MnRhAs2 [P-3m1] by r²SCAN (remark: metallic, and in good metals electrons carry most of the heat) => Pugh's ratio B/G 2.29, speed of longitudinal sound waves 4.79 km/s, transverse sound velocity 2.51 km/s, average acoustic velocity 2.81 km/s, θ_Debye 325 K, κ_L,min 0.82 W m⁻¹ K⁻¹